First-principles data

## LaPdSbO6 [P312], Mg on La's site, in equilibrium with the phases into which the crystal would decompose
r2SCAN with HSE06 band edges results
remark: further charges may be stable
formation energy with the Fermi level at midgap: 2.42 eV